## barium iron oxide (BaFe₄O₇) (P6₃/m)
r²SCAN+U results
electric field gradient V_zz at Ba: -15.7 ×10²¹ V/m²
Ba quadrupolar asymmetry parameter η_Q: 0.00
absolute value of eQV_zz/h at the barium nucleus: 89.5 MHz
highest NQR transition frequency for Ba: 44.8 MHz

## strontium manganese ruthenium oxide (Sr₃MnRuO₇) (I4mm)
r²SCAN+U results
enthalpy of formation: -2.49 eV/atom

## chalcopyrite CuBSe₂ (I4̄2d), (100) in-plane biaxial strain of -4.5%, no out-of-plane cell relaxation
HSE06 results
lowest zone-centre optic mode frequency (negative when imaginary): 61.92 1/cm

## calcium tantalum niobium nitride (Ca₂TaNbN₄) (P2/m)
r²SCAN results
ε_2^inter(3 eV): 7.4
ε_2^inter(5 eV): 3.4